First-principles data

PtZnS2 (space group P4_2/mmc, no. 131) was studied in r2SCAN, where its unit cell volume (Z = 2) equals 153.9 Å³. Within PBEsol, YGe2 (space group P6/mmm) is found to have a unit cell volume of 62.97 Å³ and a number of atoms in the cell of 3. Within MACE-MPA-0 (machine-learned potential), MoZrP (space group P-62m, no. 189) is found to have a unit cell volume (Z = 3) of 143.5 Å³. Within PBE, In2LuN3 (space group Immm, no. 71) is found to have a unit cell volume (12 atoms) of 159.7 Å³. Within CHGNet 0.3.0+D3(BJ) (machine-learned potential), InGaP2 (space group P3m1) is found to have a unit cell volume of 89.25 Å³ and a number of formula units Z of 1. Within PBE+D3, langasite-type strontium tantalum gallium silicate is found to have a unit cell volume of 306.4 Å³ and a number of formula units Z of 1. ordered Ge0.5Si0.5O2 (space group F-43m, no. 216) was studied in PBEsol, where its unit cell volume equals 453.7 Å³ and its number of atoms in the cell equals 24. Within LDA, Ga2S3 (space group Imm2) is found to have a unit cell volume of 206.1 Å³ and a number of atoms in the cell of 10. RbMgTlF4 (space group I4mm) was studied in PBEsol, where its unit cell volume (Z = 2) equals 226.8 Å³. molybdenum sulfoselenide (space group R-3m, no. 166) was studied in r²SCAN+D4, where its unit cell volume (hexagonal axes) equals 700.6 Å³ and its number of formula units Z equals 12. AlY3N4 (space group P-42_1c, no. 114) was studied in r2SCAN, where its unit cell volume (Z = 2) equals 228.8 Å³. MgAs2P2 (space group P21/c) was studied in TPSS, where its unit cell volume equals 218.0 Å³, its number of formula units Z equals 2 and its volume per atom equals 21.80 Å³. Within r²SCAN+rVV10, SnHfSrCaO6 (space group Pmmm, no. 47) is found to have a unit cell volume of 133.7 Å³ and a number of atoms in the cell of 10. Within PBEsol, PdCo (space group P-6m2, no. 187) is found to have a unit cell volume (Z = 1) of 25.66 Å³. Within RPBE, cubic disilver oxide is found to have a unit cell volume of 117.5 Å³ and a number of formula units Z of 2. Within PET-OMat-S (machine-learned potential), MgCdCo2O4 (space group Pm) (remark: not the ground state) is found to have a unit cell volume of 106.9 Å³ and a number of formula units Z of 1. Within PBEsol, tetrataenite (FeNi) is found to have a unit cell volume of 21.55 Å³ and a number of formula units Z of 1. Within SOGGA, BeHg2PbTe4 (space group R3m, no. 160) is found to have a unit cell volume (hexagonal axes, 24 atoms) of 794.1 Å³. Within r2SCAN, Fe2ZrSi2 (space group I4/mmm, no. 139) is found to have a unit cell volume (Z = 2) of 142.7 Å³. Within r2SCAN, GaMoHf4 (space group P4/mcc, no. 124) is found to have a unit cell volume of 239.3 Å³, a number of atoms in the cell of 12 and a volume per atom of 19.95 Å³. cadmium metastannate (space group R-3c, no. 167) was studied in PBEsol+U, where its unit cell volume (hexagonal axes) equals 371.6 Å³, its number of formula units Z equals 6 and its volume per atom equals 12.39 Å³. Within LDA, PbSnCaTe3 (space group Imm2, no. 44) is found to have a unit cell volume (Z = 2) of 374.6 Å³. BiYS2Se (space group P2/m, no. 10) was studied in rev-vdW-DF2, where its unit cell volume equals 269.5 Å³ and its number of atoms in the cell equals 10. Within r2SCAN, AlTlPAs (space group Pmm2, no. 25) is found to have a unit cell volume (4 atoms) of 99.71 Å³. Within MACE-MPA-0+D3(BJ) (machine-learned potential), P2OS2 (space group C2/m, no. 12) is found to have a unit cell volume (20 atoms) of 365.1 Å³. CuTaO3 (space group R-3c) was studied in r²SCAN+rVV10, where its unit cell volume (hexagonal axes, 30 atoms) equals 327.6 Å³ and its volume per atom equals 10.92 Å³. Within HSE06+D3, Pt2Hf2S3Se5 (space group P3m1, no. 156) is found to have a unit cell volume of 270.9 Å³ and a number of formula units Z of 1. PbSiGe2 (space group P3m1) was studied in MACE-MPA-0 (machine-learned potential), where its unit cell volume (Z = 1) equals 107.6 Å³. Fr5Br4I (space group Immm) was studied in r2SCAN, where its unit cell volume equals 1085 Å³, its number of formula units Z equals 2 and its volume per atom equals 54.23 Å³. Mg3Pd2Sn2 (space group C2/m) was studied in r2SCAN, where its unit cell volume (Z = 2) equals 273.0 Å³. Within r²SCAN+rVV10, ThTlCsBr6 (space group P-31c, no. 163) is found to have a unit cell volume of 742.0 Å³, a number of atoms in the cell of 18 and a volume per atom of 41.22 Å³. CoPdSb2 (space group P-3m1) was studied in r2SCAN, where its unit cell volume (4 atoms) equals 74.12 Å³.